Compound; Symmetry; Method; Result
Sr2LaO3; Immm; r2SCAN+rVV10; volume of the unit cell (Z = 2) 202.3 Å³
KCaCrO4F; C2/c; r2SCAN; volume of the unit cell (Z = 4) 526.1 Å³
PdPtSi; P4/nmm, no. 129; SOGGA; "volume of the unit cell 87.58 Å³; number of formula units Z 2"
copper germanium telluride; Imm2, no. 44; r2SCAN+rVV10; "volume of the unit cell 316.4 Å³; number of atoms in the cell 12"